Crystal & Symmetry & Method & Result \\
\hline
Bi$_2$TiO$_5$ & C2/c & r²SCAN & electric field gradient (EFG) V$_{zz}$ at titanium nuclei -2.04 ×10²¹ V/m²; titanium electric field gradient (EFG) asymmetry parameter 0.48; Ti NQCC (absolute value) 12.2 MHz; frequency of the uppermost Ti NQR line 2.55 MHz \\
Mo2Al & P-3m1 & r²SCAN & electric field gradient (EFG) V$_{zz}$ at molybdenum nuclei 1.23 ×10²¹ V/m²; molybdenum electric field gradient (EFG) asymmetry parameter 0.00; Mo NQCC (absolute value) 0.656 MHz; frequency of the uppermost Mo NQR line 0.197 MHz; electric field gradient (EFG) V$_{zz}$ at aluminum nuclei 1.37 ×10²¹ V/m²; aluminum electric field gradient (EFG) asymmetry parameter 0.00 \\
Eu3Ni6Si2 & Im-3m & r²SCAN & electric field gradient (EFG) V$_{zz}$ at europium nuclei 23.2 ×10²¹ V/m²; europium electric field gradient (EFG) asymmetry parameter 0.00; Eu NQCC (absolute value) 506 MHz; frequency of the uppermost Eu NQR line 152 MHz; electric field gradient (EFG) V$_{zz}$ at nickel nuclei -2.66 ×10²¹ V/m²; nickel electric field gradient (EFG) asymmetry parameter 0.13 \\
V$_2$Ni$_3$Rh$_3$ & Pmmm & r²SCAN & electric field gradient (EFG) V$_{zz}$ at vanadium nuclei 0.62 ×10²¹ V/m²; vanadium electric field gradient (EFG) asymmetry parameter 0.91; V NQCC (absolute value) 0.776 MHz; frequency of the uppermost V NQR line 0.152 MHz \\
MgInCrO4 & P4122 & r2SCAN+U & electric field gradient (EFG) V$_{zz}$ at magnesium nuclei -0.64 ×10²¹ V/m²; magnesium electric field gradient (EFG) asymmetry parameter 0.44; Mg NQCC (absolute value) 3.08 MHz; frequency of the uppermost Mg NQR line 0.893 MHz; electric field gradient (EFG) V$_{zz}$ at indium nuclei -3.17 ×10²¹ V/m²; indium electric field gradient (EFG) asymmetry parameter 0.94 \\
Ca$_3$(BO$_3$)P & P6$_3$/mmc & r²SCAN & electric field gradient (EFG) V$_{zz}$ at oxygen nuclei -4.58 ×10²¹ V/m²; oxygen electric field gradient (EFG) asymmetry parameter 0.58; O NQCC (absolute value) 2.83 MHz; frequency of the uppermost O NQR line 0.804 MHz \\
La$_{12}$Si$_6$Bi & Im$\bar{3}$ & r²SCAN & electric field gradient (EFG) V$_{zz}$ at lanthanum nuclei 9.14 ×10²¹ V/m²; lanthanum electric field gradient (EFG) asymmetry parameter 0.19; La NQCC (absolute value) 45.5 MHz; frequency of the uppermost La NQR line 9.72 MHz; electric field gradient (EFG) V$_{zz}$ at silicon nuclei -1.89 ×10²¹ V/m²; silicon electric field gradient (EFG) asymmetry parameter 0.18 \\
La12Fe6Ge & Im-3 & r²SCAN & electric field gradient (EFG) V$_{zz}$ at lanthanum nuclei -10.2 ×10²¹ V/m²; lanthanum electric field gradient (EFG) asymmetry parameter 0.74; La NQCC (absolute value) 50.6 MHz; frequency of the uppermost La NQR line 10.2 MHz; electric field gradient (EFG) V$_{zz}$ at iron nuclei 2.60 ×10²¹ V/m²; iron electric field gradient (EFG) asymmetry parameter 0.41 \\